Simulation summary

NbRuAu (space group Cmcm) | DFT (r2SCAN) | stiffness coefficient c<sub>11</sub> 300 GPa | stiffness coefficient c<sub>12</sub> 175 GPa | stiffness coefficient c<sub>13</sub> 162 GPa | stiffness coefficient c<sub>22</sub> 249 GPa | stiffness coefficient c<sub>23</sub> 151 GPa | stiffness coefficient c<sub>33</sub> 348 GPa
CaP<sub>15</sub> (space group P-1) | r2SCAN+rVV10 | stiffness coefficient c<sub>45</sub> -2.1 GPa | stiffness coefficient c<sub>46</sub> -3.8 GPa | stiffness coefficient c<sub>56</sub> -6.0 GPa
Nb<sub>2</sub>PS<sub>10</sub> (space group P2<sub>1</sub>2<sub>1</sub>2) | r2SCAN+rVV10 and r2SCAN | stiffness coefficient c<sub>11</sub> 93.9 GPa | stiffness coefficient c<sub>12</sub> 9.9 GPa | stiffness coefficient c<sub>13</sub> 12.0 GPa | stiffness coefficient c<sub>22</sub> 22.1 GPa | stiffness coefficient c<sub>23</sub> 3.2 GPa | stiffness coefficient c<sub>33</sub> 21.0 GPa
Mg<sub>2</sub>MnO<sub>4</sub> (space group Cmmm) | r2SCAN+U | stiffness coefficient c<sub>44</sub> 102 GPa | stiffness coefficient c<sub>55</sub> 77.3 GPa | stiffness coefficient c<sub>66</sub> 91.3 GPa
CaCuAl3 (space group I4mm) | DFT (r2SCAN) | stiffness coefficient c<sub>11</sub> 133 GPa | stiffness coefficient c<sub>12</sub> 26.8 GPa | stiffness coefficient c<sub>13</sub> 58.7 GPa | stiffness coefficient c<sub>33</sub> 109 GPa | stiffness coefficient c<sub>44</sub> 48.8 GPa | stiffness coefficient c<sub>66</sub> 47.6 GPa
CuC<sub>5</sub>NH<sub>5</sub>Cl<sub>3</sub> (space group P-1) | r2SCAN+rVV10 | stiffness coefficient c<sub>44</sub> 20.9 GPa | stiffness coefficient c<sub>55</sub> 8.4 GPa | stiffness coefficient c<sub>66</sub> 15.1 GPa | stiffness coefficient c<sub>14</sub> -3.3 GPa | stiffness coefficient c<sub>15</sub> -2.0 GPa | stiffness coefficient c<sub>16</sub> 4.0 GPa
Eu<sub>2</sub>P<sub>3</sub>O<sub>10</sub> (space group Cm) | DFT (r2SCAN) | stiffness coefficient c<sub>11</sub> 148 GPa | stiffness coefficient c<sub>12</sub> 51.8 GPa | stiffness coefficient c<sub>13</sub> 56.3 GPa | stiffness coefficient c<sub>22</sub> 141 GPa | stiffness coefficient c<sub>23</sub> 50.3 GPa | stiffness coefficient c<sub>33</sub> 131 GPa
Ag<sub>3</sub>PtF<sub>8</sub> (space group C222) | DFT (r2SCAN) (remark: elastically unstable) | stiffness coefficient c<sub>11</sub> 21.6 GPa | stiffness coefficient c<sub>12</sub> 15.2 GPa | stiffness coefficient c<sub>13</sub> 21.5 GPa | stiffness coefficient c<sub>22</sub> 29.1 GPa | stiffness coefficient c<sub>23</sub> 26.9 GPa | stiffness coefficient c<sub>33</sub> 81.4 GPa
Y4GaSi3 (space group Pmm2) | DFT (r2SCAN) | stiffness coefficient c<sub>44</sub> 61.0 GPa | stiffness coefficient c<sub>55</sub> 49.8 GPa | stiffness coefficient c<sub>66</sub> 92.6 GPa
barium dioxide (space group C2/c) | DFT (r2SCAN) | stiffness coefficient c<sub>46</sub> 6.8 GPa
Sr<sub>2</sub>Ir<sub>2</sub>O<sub>7</sub> (space group Fd-3m) | DFT (r2SCAN) | stiffness coefficient c<sub>11</sub> 257 GPa | stiffness coefficient c<sub>12</sub> 129 GPa | stiffness coefficient c<sub>44</sub> 99.6 GPa
AgPdAs<sub>2</sub>O<sub>7</sub> (space group C2) | DFT (r2SCAN) | stiffness coefficient c<sub>46</sub> -15.8 GPa
Ca<sub>2</sub>MgSbN (space group P4/mmm) | DFT (r2SCAN) | stiffness coefficient c<sub>11</sub> 139 GPa | stiffness coefficient c<sub>12</sub> 17.2 GPa | stiffness coefficient c<sub>13</sub> 41.3 GPa | stiffness coefficient c<sub>33</sub> 136 GPa | stiffness coefficient c<sub>44</sub> 69.8 GPa | stiffness coefficient c<sub>66</sub> 45.1 GPa
Ca<sub>2</sub>Mg<sub>3</sub>Ag (space group P6<sub>3</sub>/mmc) | DFT (r2SCAN) | stiffness coefficient c<sub>11</sub> 60.3 GPa | stiffness coefficient c<sub>12</sub> 24.0 GPa | stiffness coefficient c<sub>13</sub> 23.2 GPa | stiffness coefficient c<sub>33</sub> 64.2 GPa | stiffness coefficient c<sub>44</sub> 17.8 GPa
LiOH·H<sub>2</sub>O (space group C2/m) | r2SCAN+rVV10 | stiffness coefficient c<sub>44</sub> 19.0 GPa | stiffness coefficient c<sub>55</sub> 22.7 GPa | stiffness coefficient c<sub>66</sub> 18.6 GPa | stiffness coefficient c<sub>15</sub> 14.9 GPa | stiffness coefficient c<sub>25</sub> 7.6 GPa | stiffness coefficient c<sub>35</sub> -0.1 GPa
Pd<sub>5</sub>Au<sub>2</sub>Zn (space group I4/mmm) | DFT (r2SCAN) | stiffness coefficient c<sub>11</sub> 242 GPa | stiffness coefficient c<sub>12</sub> 116 GPa | stiffness coefficient c<sub>13</sub> 156 GPa | stiffness coefficient c<sub>33</sub> 213 GPa | stiffness coefficient c<sub>44</sub> 73.8 GPa | stiffness coefficient c<sub>66</sub> 35.0 GPa
La2Mg4PdCu (space group Amm2) | DFT (r2SCAN) | stiffness coefficient c<sub>44</sub> 27.0 GPa | stiffness coefficient c<sub>55</sub> 30.2 GPa | stiffness coefficient c<sub>66</sub> 48.3 GPa
Ga<sub>7</sub>Al<sub>3</sub> (space group C2/m) | DFT (r2SCAN) | stiffness coefficient c<sub>11</sub> 75.0 GPa | stiffness coefficient c<sub>12</sub> 65.9 GPa | stiffness coefficient c<sub>13</sub> 56.7 GPa | stiffness coefficient c<sub>22</sub> 77.9 GPa | stiffness coefficient c<sub>23</sub> 58.5 GPa | stiffness coefficient c<sub>33</sub> 82.6 GPa
Ti<sub>6</sub>CN<sub>2</sub> (space group P4<sub>2</sub>/mnm) | DFT (r2SCAN) | stiffness coefficient c<sub>11</sub> 335 GPa | stiffness coefficient c<sub>12</sub> 172 GPa | stiffness coefficient c<sub>13</sub> 108 GPa | stiffness coefficient c<sub>33</sub> 441 GPa | stiffness coefficient c<sub>44</sub> 137 GPa | stiffness coefficient c<sub>66</sub> 157 GPa
W<sub>2</sub>FeB<sub>2</sub> (space group Immm) | DFT (r2SCAN) | stiffness coefficient c<sub>44</sub> 156 GPa | stiffness coefficient c<sub>55</sub> 270 GPa | stiffness coefficient c<sub>66</sub> 243 GPa
Hf3Zr3In2 (space group Pmmm) | DFT (r2SCAN) | stiffness coefficient c<sub>11</sub> 157 GPa | stiffness coefficient c<sub>12</sub> 76.6 GPa | stiffness coefficient c<sub>13</sub> 80.6 GPa | stiffness coefficient c<sub>22</sub> 157 GPa | stiffness coefficient c<sub>23</sub> 78.7 GPa | stiffness coefficient c<sub>33</sub> 156 GPa
Ti3O5F (space group P-1) | r2SCAN+U | stiffness coefficient c<sub>45</sub> 15.5 GPa | stiffness coefficient c<sub>46</sub> -4.1 GPa | stiffness coefficient c<sub>56</sub> 17.2 GPa
Pd<sub>5</sub>Sb (space group Cmmm) | DFT (r2SCAN) | stiffness coefficient c<sub>11</sub> 210 GPa | stiffness coefficient c<sub>12</sub> 151 GPa | stiffness coefficient c<sub>13</sub> 135 GPa | stiffness coefficient c<sub>22</sub> 202 GPa | stiffness coefficient c<sub>23</sub> 167 GPa | stiffness coefficient c<sub>33</sub> 210 GPa
C<sub>26</sub>H<sub>32</sub>N<sub>2</sub>NiO<sub>2</sub>S<sub>4</sub> (space group P-1) | r2SCAN+rVV10 | stiffness coefficient c<sub>11</sub> 19.1 GPa | stiffness coefficient c<sub>12</sub> 11.6 GPa | stiffness coefficient c<sub>13</sub> 11.5 GPa | stiffness coefficient c<sub>22</sub> 19.6 GPa | stiffness coefficient c<sub>23</sub> 12.6 GPa | stiffness coefficient c<sub>33</sub> 16.5 GPa